Calculated properties

rhombohedral Al$_{4}$CdSSb$_{4}$ (R3m), (11$\bar{2}$0) surface by HSE06, as a correction to r2SCAN+rVV10 => surface HSE06 ionization potential 5.13 eV, HSE06 electron affinity of the most stable surface 3.72 eV